Simulation summary

| Formula | Symmetry | Theory | Unit cell volume [Å³] | Number of atoms in the cell |
|---|---|---|---|---|
| Lu3Ni2TaO9 | Pna21 | r2SCAN+U | 673.8 | 60 |